Simulation summary

We ran LDA on trigonal AlC2Hf3 (space group P-3m1) and found that its unit-cell volume is 1018 Å³ and its number of formula units Z is 12.

When monoclinic La2O5Pt (space group C2/m) is calculated with r²SCAN, the unit-cell volume is 457.0 Å³ and the number of formula units Z is 4.

We ran r²SCAN+D4 on monoclinic Br2P4S3 (space group C2) and found that its unit-cell volume (Z = 2) is 524.3 Å³ and its volume per atom is 29.13 Å³.

When cubic K2O6RuSc (space group Fm-3m) is calculated with MACE-MPA-0 (machine-learned potential), the unit-cell volume is 524.6 Å³ and the number of atoms in the cell is 40.

When Al2Co (space group P4/mmm) is calculated with GGA-PBEsol, the unit-cell volume (Z = 1) is 43.68 Å³.

When tetragonal Ga2Se2Te (space group I41md) is calculated with HSE, the unit-cell volume (20 atoms) is 588.1 Å³.

When trigonal C3CrSiTa (space group P3m1) is calculated with PET-OMat-S (machine-learned potential), the unit-cell volume is 70.97 Å³ and the number of atoms in the cell is 6.

We ran MACE-MPA-0 (machine-learned potential) on tetragonal La2O6PbTi (space group P4/mmm) and found that its unit-cell volume (10 atoms) is 147.4 Å³.

When triclinic HgMoSe6Th (space group P1) is calculated with r²SCAN+rVV10, the unit-cell volume (72 atoms) is 1946 Å³ and the volume per atom is 27.03 Å³.

We ran r²SCAN on cubic AlC4Ta3 (space group Pm-3m) and found that its unit-cell volume is 86.48 Å³ and its number of atoms in the cell is 8.

When GaAl2 (space group P-3m1) is calculated with r²SCAN, the unit-cell volume is 48.71 Å³ and the number of formula units Z is 1.

We ran r²SCAN on PtAu2Zn (space group P4mm) and found that its unit-cell volume (4 atoms) is 63.64 Å³ and its volume per atom is 15.91 Å³.

When orthorhombic lead monotelluride (PbTe) (space group Cmcm) is calculated with MACE-MPA-0 (machine-learned potential), the unit-cell volume is 286.3 Å³ and the number of formula units Z is 4.

We ran r²SCAN on trigonal Ga2Ge7 (space group P-3m1) and found that its unit-cell volume (Z = 8) is 1595 Å³.

When rhombohedral ClHINp (space group R3m) is calculated with r²SCAN+rVV10, the unit-cell volume (hexagonal axes, 12 atoms) is 295.7 Å³.

When tetragonal Au8Ga4LiMgZn2 (space group I4/mmm) is calculated with MACE-MPA-0 (machine-learned potential), the unit-cell volume is 541.7 Å³ and the number of formula units Z is 2.

When tetragonal zinc monoxide (ZnO) (space group P4/nmm) is calculated with PBE+D3(BJ), the unit-cell volume is 53.78 Å³ and the number of formula units Z is 2.

When monoclinic BiO3Sb (space group P21/c) is calculated with GGA-PBEsol, the unit-cell volume (20 atoms) is 343.4 Å³ and the volume per atom is 17.17 Å³.

When Ga3AlN4 (space group P3m1) is calculated with GGA-PBEsol, the unit-cell volume is 178.2 Å³ and the number of formula units Z is 2.

When rhombohedral CaMnSSe (space group R3m) is calculated with AM05 (remark: not the ground state), the unit-cell volume (hexagonal axes) is 249.0 Å³, the number of atoms in the cell is 12 and the volume per atom is 20.75 Å³.

When orthorhombic BaCaO6Ti2 (space group Amm2) is calculated with SevenNet-l3i5 (machine-learned potential), the unit-cell volume is 253.9 Å³, the number of atoms in the cell is 20 and the volume per atom is 12.69 Å³.

We ran r²SCAN+U+rVV10 on MnVI4 (space group Fdd2) and found that its unit-cell volume (Z = 8) is 1564 Å³.

We ran r²SCAN on tetragonal GeMoW2 (space group P4/nmm) and found that its unit-cell volume is 123.8 Å³ and its number of formula units Z is 2.

When MgAl2SiN4 (space group Pmn21) is calculated with r²SCAN+rVV10, the unit-cell volume (Z = 2) is 167.4 Å³.